Mg6STeSe4 (C2/m) by PET-MAD-S 1.6 (machine-learned potential) -> unit cell volume 504.4 Å³, number of formula units Z 2
cadmium telluride by DFT-PBEsol -> unit cell volume (Z = 4) 274.9 Å³, volume per atom 34.36 Å³
WTaMg2O6 (R3) by r2SCAN+U -> unit cell volume (hexagonal axes, 30 atoms) 333.9 Å³, volume per atom 11.13 Å³
Co2NiPbO4 (P2/m) by DFT-PBEsol -> unit cell volume (8 atoms) 86.42 Å³, volume per atom 10.80 Å³
InAg6Ca5 (Immm) by DFT-r2SCAN -> unit cell volume 574.8 Å³, number of atoms in the cell 24
NaSb (P4/mmm) by r2SCAN+rVV10 -> unit cell volume (Z = 1) 50.50 Å³
CrVO4-type aluminum phosphate by DFT-r2SCAN -> unit cell volume (Z = 4) 231.1 Å³
K2SbNbO6 (Fm-3m) by SevenNet-l3i5 (machine-learned potential) -> unit cell volume (Z = 4) 524.6 Å³